Calculations on Lu$_{2}$PdAg (space group #123) (fixed Y$_{2}$PdAg cell) with PBEsol+DMFT yield an electronic heat capacity coefficient of 5.624 mJ/(mol K²). With PBEsol+DMFT, we obtain for CoPtNi$_{2}$Al$_{2}$ (space group #99) an electronic heat capacity coefficient of 22.404 mJ/(mol K²). Calculations on ordered ZrVGe$_{0.5}$Si$_{0.5}$ (space group #99) with PBEsol+DMFT yield an electronic heat capacity coefficient of 3.903 mJ/(mol K²). Calculations on TaRuRh2 (space group P4/mmm) with PBEsol+DMFT yield an electronic heat capacity coefficient of 8.768 mJ/(mol K²). Calculations on NiMoAs2 (space group P63/mmc) with PBEsol+DMFT yield an electronic heat capacity coefficient of 3.488 mJ/(mol K²). With PBEsol+DMFT, we obtain for Rh6NiPt (space group Cmmm) an electronic heat capacity coefficient of 43.720 mJ/(mol K²). Calculations on Pt7Ni (space group Fm-3m) (-2% uniaxial strain along [111]) with PBEsol+DMFT yield an electronic heat capacity coefficient of 33.904 mJ/(mol K²). With PBEsol+DMFT, we obtain for the (11-20) facet of ordered Hf$_{0.25}$Zr$_{0.25}$Ti$_{0.5}$N (space group #166) (film thickness 6.2 Å) an electronic heat capacity coefficient of 3.194 mJ/(mol K²).